Computed values

r2SCAN with HSE06 band edges predicts that the Mg_Sc defect in B-type scandium oxide (C2/m) (4i site at (0.47, 0, 0.18)) has an emission width at 300 K (electron capture at charge 0) of 0.72 eV.